First-principles data

Compound	Space group	Functional	Vickers hardness (empirical estimate) [GPa]	Longitudinal speed of sound in a polycrystal [km/s]	Transverse speed of sound in a polycrystal [km/s]	Elastic Debye temperature [K]
ordered Ge$_{0.5}$Sn$_{2.5}$N$_4$	F$\bar{4}$3m	PET-OMAD-S (machine-learned potential)	16.33	6.665	3.848	546.0